crystal & space group & theory & incompressibility [GPa] \\
\hline
In2BiTe & R-3m & r²SCAN+rVV10 & 51 \\